| formula | symmetry | theory | result |
|---|---|---|---|
| TlSeH | P4/nmm, no. 129 | r²SCAN | unit cell volume (Z = 2) 147.5 Å³ |
| LaCdTl | P6_3mc, no. 186 | r²SCAN | unit cell volume 170.6 Å³; number of formula units Z 2; volume per atom 28.43 Å³ |